At the Meep, on r²SCAN with the gap of HSE06 level, zinc-blende GaN shows a polarization contrast ratio of the wire grid at a wavelength of 365 nm of 1.7 dB and a WGP transmittance T at λ = 365 nm of 93 %.